We ran r2SCAN+rVV10 on Cs2Mo6Te3S3 (space group P-62m) and found that its magnetic moment is 0.0 μ_B/atom.
When Mg2Ni6B (space group Fm-3m, #225) is calculated with r²SCAN, the magnetic moment is 0.1 μ_B/atom.
We ran r²SCAN on SiClF3 (chlorotrifluorosilane) (space group R3m, #160) and found that its magnetic moment is 0.0 μ_B/atom.
We ran HSE on InF3 (indium fluoride) (space group R-3c, #167) and found that its magnetic moment is 0.0 μ_B/atom.
When NaBa2Cd6 (space group I41/amd) is calculated with r²SCAN, the magnetic moment is 0.0 μ_B/atom.
When BaThO3 (barium thorate) (space group P4/mbm, #127) is calculated with r²SCAN, the magnetic moment is 0.0 μ_B/atom.
When Al2SiO5 (space group P-1, #2) is calculated with r²SCAN, the magnetic moment is 0.0 μ_B/atom.
We ran r²SCAN on UIrGe (space group P-62m, #189) (remark: the magnetic order is undecided) and found that its magnetic moment is 0.0 μ_B/atom.
When NdAl3(BO3)4 (neodymium aluminum borate) (space group R32, #155) is calculated with r²SCAN (remark: 4f moments left out), the magnetic moment is 0.0 μ_B/atom.
We ran HSE on GaAlGeO5 (space group C2/c) and found that its magnetic moment is 0.0 μ_B/atom.
When Pt2MnGa (space group I4/mmm) is calculated with r²SCAN, the magnetic moment is 1.1 μ_B/atom.
We ran GGA-PBEsol on 1T-NiTe2 (space group P-3m1) and found that its magnetic moment is 0.0 μ_B/atom.
We ran r2SCAN+rVV10 on Ca2In2S5 (space group P-3m1, #164) and found that its magnetic moment is 0.0 μ_B/atom.
When CaCu5-type GdCo5 is calculated with GGA-PBE, the magnetic moment is 0.0 μ_B/atom. As measured, it has a saturation moment per atom of 0.267 μB (CaCu5 type, 4.2 K).
We ran r²SCAN on CoTeSe (space group Pmn21, #31) and found that its magnetic moment is 0.3 μ_B/atom.
We ran r2SCANh on NaAlTe2 (space group I4/mcm, #140) and found that its magnetic moment is 0.0 μ_B/atom.
We ran r²SCAN on CaNd8S9F8 (space group I4/mmm, #139) (remark: 4f moments left out) and found that its magnetic moment is 0.0 μ_B/atom.
We ran r2SCAN+rVV10 on Fe2OBr2F (space group P-1, #2) and found that its magnetic moment is 0.0 μ_B/atom.
We ran r2SCAN+rVV10 on Li2PbZnO4 (space group P2/m, #10) and found that its magnetic moment is 0.0 μ_B/atom.
We ran GGA-PBE on the (111) surface of L12 Fe3Pt (space group Pm-3m) (6.5 Å film) and found that its magnetic moment is 2.3 μ_B/atom.
When Pd4AuTl3Se2 (space group I4/mmm) is calculated with r2SCAN+rVV10, the magnetic moment is 0.0 μ_B/atom.
We ran r²SCAN on BaLa2O4 (space group Fd-3m) and found that its magnetic moment is 0.0 μ_B/atom.
We ran r²SCAN on Sr3AgAu2Sb3 (space group P63/mmc, #194) and found that its magnetic moment is 0.0 μ_B/atom.
We ran GGA-PBE on Li4PbO4 (lithium orthoplumbate) (space group Cmcm, #63) and found that its magnetic moment is 0.0 μ_B/atom.